DFT results

Y5SiTe5 in C2/m, no. 12 by r2SCAN+rVV10 → unscreened Drude plasma frequency ħω_p 2.67 eV, minimum unscreened plasma energy over polarizations 2.40 eV, lowest bulk plasmon energy 0.93 eV, transparency window width above the plasmon energy 0.30 eV, solar absorptivity of the opaque material 68 %, T_vis of a 10 nm film 54 %
Mg5Au3In intermetallic in P63/mcm, no. 193 by r²SCAN → unscreened Drude plasma frequency ħω_p 5.86 eV, minimum unscreened plasma energy over polarizations 5.70 eV, lowest bulk plasmon energy 11.12 eV, −ε1/ε2 at 633 nm 1.6, solar absorptivity of the opaque material 18 %, T_vis of a 10 nm film 24 %